DFT results

compound & symmetry & theory & remark & result \\
\hline
YNiGa$_3$Ge & I4mm, no. 107 & DFT (r2SCAN) & metallic, and in good metals electrons carry most of the heat & bulk over shear modulus 2.09; longitudinal sound speed 4.71 km/s; transverse sound speed 2.55 km/s; mean sound speed 2.84 km/s; Debye temperature 327 K; minimum lattice thermal conductivity 0.81 W/(m K) \\
La$_4$CO$_2$S & P2/m, no. 10 & DFT (r2SCAN) & - & wavelength (dip in reflectance) 420 nm; reflectance (dip in reflectance) 15 % \\
Cd$_2$PtO$_4$ & Pbam, no. 55 & TASK & - & calculated band gap 1.75 eV \\
RbKSiSe$_3$ & C2/m, no. 12 & r²SCAN+rVV10 shifted to the HSE06 gap & - & refractive index at 589 nm (along b) 2.02; refractive index at 589 nm (nearly perpendicular to the bc plane) 2.15; refractive index at 589 nm (at 4° from c) 2.16 \\